DFT results

[r2SCAN meta-GGA] YLuF6 (Fm-3m): unit-cell volume = 642.2 Å³, number of formula units Z = 4
[r2SCAN meta-GGA] Cu₃Pt₂Mn₂ (C2/m): volume of the unit cell (14 atoms) = 188.6 Å³
[r²SCAN+U] NiAg₂NaF₆ (P2₁/c): unit cell volume = 254.8 Å³, number of formula units Z = 2
[rigid-ion Morse (force field)] ZrSi₃O₈ (Cmmm): cell volume (Z = 2) = 226.1 Å³
[r²SCAN+rVV10] C₄H₁₆I₄N₂O₂Sn (P2₁/c): cell volume (58 atoms) = 776.0 Å³
[PET-OMat-S (machine-learned potential)] PdLa₃Ba (Pm3̄m): unit cell volume = 204.9 Å³, number of formula units Z = 1, volume per atom = 40.98 Å³
[r²SCAN+U+rVV10] CrNiF₆ (R3̄): unit cell volume (hexagonal axes, Z = 3) = 270.0 Å³, volume per atom = 11.25 Å³
[HSEsol] ordered Hg₀.₄Cd₀.₆S (R3m): conventional cell volume (hexagonal axes) = 743.2 Å³, number of atoms in the cell = 30, volume per atom = 24.77 Å³
[PET-OMAD-S (machine-learned potential)] Al₃CuPt (P3m1): conventional cell volume (5 atoms) = 76.53 Å³
[DFT (PBEsol)] alpha-AlNaO₂ (R3̄m): cell volume (hexagonal axes, 12 atoms) = 113.7 Å³
[r2SCAN meta-GGA] Y₅N₆ (I4/mmm): volume of the unit cell (Z = 2) = 311.7 Å³
[r2SCAN meta-GGA] W₂KAs₂ (I4/mmm): conventional cell volume = 224.1 Å³, number of formula units Z = 2
[HSE06+D3] CsCl₃ (Pnma): unit cell volume = 527.5 Å³, number of atoms in the cell = 16, volume per atom = 32.97 Å³
[DFT (PBEsol)] PbPd₇As₂ (I4/mmm): volume of the unit cell = 328.4 Å³, number of formula units Z = 2, volume per atom = 16.42 Å³
[r2SCAN meta-GGA] Pb₃B₂O₆ (C2/m): conventional cell volume (22 atoms) = 337.5 Å³
[PET-MAD-S 1.6 (machine-learned potential)] In₂NSb (P4̄m2): unit cell volume (Z = 2) = 189.6 Å³
[DFT (PBEsol)] Al₂CoRh₂ (I4/mmm): cell volume V (10 atoms) = 132.3 Å³
[r2SCAN meta-GGA] Al₄P₃Sb (R3m): unit cell volume (hexagonal axes) = 540.6 Å³, number of formula units Z = 3
[r²SCAN+U+rVV10] VF₄ (I4/mmm): unit-cell volume (Z = 2) = 117.1 Å³
[HSEsol] Al₂ZrSr₃O₉ (P3̄m1): unit cell volume = 174.7 Å³, number of formula units Z = 1
[r²SCAN+rVV10] Cr₁₄GaTe₂₈ (P3̄): unit cell volume (43 atoms) = 1118 Å³
[HSE06 hybrid DFT] ZnCdBe₂Se₂S₂ (C2): cell volume V = 313.6 Å³, number of formula units Z = 2
[DFT-LDA] ordered Zr₀.₅Ti₀.₅CoBi (P4̄m2): cell volume (6 atoms) = 108.4 Å³
[PET-OMat-S (machine-learned potential)] TaIrRhZn (I-4m2): volume of the conventional unit cell (Z = 2) = 120.1 Å³
[r2SCAN meta-GGA] KAsF₆ (R3̄m): cell volume (hexagonal axes, Z = 3) = 337.1 Å³
[r²SCAN+rVV10] CsHf2GeTe2 (P63/mmc): cell volume (12 atoms) = 338.2 Å³
[r2SCAN meta-GGA] Ca(OH)₂·H₂O (Pm): unit cell volume = 69.36 Å³, number of formula units Z = 1, volume per atom = 8.670 Å³
[r2SCAN meta-GGA] Zr₂PbBaO₆ (Imm2): unit cell volume = 295.9 Å³, number of atoms in the cell = 20
[SevenNet-0 (machine-learned potential)] Sn₄As₃Se (Cmmm): unit cell volume = 402.7 Å³, number of formula units Z = 2, volume per atom = 25.17 Å³
[r2SCAN meta-GGA] Cu₄CdCaO₆ (Pmm2): unit cell volume (Z = 1) = 143.8 Å³, volume per atom = 11.98 Å³
[r2SCAN meta-GGA] ZrTi₃Si₈ (Cm): volume of the unit cell = 357.3 Å³, number of formula units Z = 2
[DFT (PBEsol)] ZnCaAs (C2/m): cell volume V (Z = 4) = 264.5 Å³, volume per atom = 22.04 Å³